Computed values

When boron arsenide (110) on Ca₃PN (110) is calculated with r²SCAN+rVV10, the work of separation is 0.849 J/m² and the shortest distance across is 3.02 Å.

When Sn-119 Moessbauer spectrometry of La₂Ni₃RhSn₄ (P4̄m2, No. 115) is calculated with r²SCAN, the mean isomer shift against CaSnO3 or SnO2 is 1.70 mm/s.